Calculated properties

crystal	space group	system	functional	remark	result
Ga4La5Mg4	I4/m	-	r2SCAN	-	Fermi-level density of states 0.63 per eV per atom
Mo6S8U	R-3	-	r2SCAN	-	Fermi-level density of states g(EF) in the presence of SOC 0.43 per eV per atom
C5H4Br2OS2	C2/c	under 4 GPa pressure	HLE16	-	CBM effective mass 1.47 mₑ
AsBr2Rb5S4	Amm2	-	DD-RSH-CAM with spin-orbit coupling	-	computed DD-RSH-CAM Eg(min. direct) − Eg(fundamental) 0.00 eV
CdAs2O6 (10-12) with a PdCoO2 (0001) overlayer	-	-	r2SCAN+rVV10	this method failed a lab check: work of separation	work of separation 2.33 J/m²
half-Heusler CoHfSb(210)	F-43m	nonmagnetic calculation	r2SCAN+rVV10	may be polar	surface energy γ 2.41 J/m²
C14H18O12S2Zn	P-1	-	r2SCAN with spin–orbit coupling	-	VB spin splitting 0.00 meV; α (VB spin splitting) 0.00 eV Å; spin-orbit-induced spin splitting in the conduction band 0.00 meV; conduction-band spin-splitting constant α 0.00 eV Å
V5Pd7	C2/m	(100) surface, 12.2 Å film	TM	-	near-Fermi-level density of states (DOS, window half-width ≈ 0.2 eV) 1.139 states/eV per atom